Computed values

DFT (r2SCAN) gives ringwoodite (magnesium orthosilicate) a magnetic moment of 0.0 μB per atom.
DFT (r2SCAN) predicts that Ti2Cr2AlC3 (P63/mmc) has a magnetic moment of 0.0 μB per atom.
r2SCAN+rVV10 predicts that LaInO3 (Ibca) has a magnetic moment of 0.0 μB per atom.
r2SCAN+U gives V3ZnO8 (P2_1/m, monoclinic) a magnetic moment of 0.1 μB per atom.